DFT results

| crystal | symmetry | functional | remark | result |
|---|---|---|---|---|
| NbRu | P4/mmm | r2SCAN meta-GGA | - | unit-cell volume 31.56 Å³; number of formula units Z 1 |
| Pd₅IrGeSi₂ | Amm2 | GGA-PBE | - | unit-cell volume 268.5 Å³; number of formula units Z 2 |
| SnOF₂ | Pnma | r2SCAN+rVV10 | - | unit-cell volume 220.5 Å³; number of atoms in the cell 16 |
| ThS | Fm-3m | LAK | - | unit-cell volume (Z = 4) 194.2 Å³; volume per atom 24.27 Å³ |
| CoNi₂ intermetallic | C2/m | MEAM (force field) | - | unit-cell volume (Z = 4) 132.0 Å³ |
| α-GeTe | R3m | GGA-PBEsol | - | unit-cell volume (hexagonal axes, 6 atoms) 156.7 Å³ |
| GeSiO₄ | C2 | rigid-ion Morse (force field) | doubtful | unit-cell volume 457.8 Å³; number of formula units Z 4 |
| MnAlSn intermetallic | Pnma | PET-OMat-S (machine-learned potential) | - | unit-cell volume (12 atoms) 189.6 Å³ |
| ThRhGa intermetallic | P-62m | r2SCAN meta-GGA | - | unit-cell volume (9 atoms) 182.9 Å³ |
| mercury beryllium sulfide (HgBe₄S₅) | I-4 | r2SCAN+rVV10 | - | unit-cell volume (20 atoms) 321.8 Å³; volume per atom 16.09 Å³ |
| gallium sulfide (Ga₂S₃) | Cmc2₁ | HSE06+D3 | - | unit-cell volume 403.9 Å³; number of atoms in the cell 20 |
| Sc₂CO | R-3m | GGA-PBEsol | - | unit-cell volume (hexagonal axes) 319.2 Å³; number of formula units Z 6 |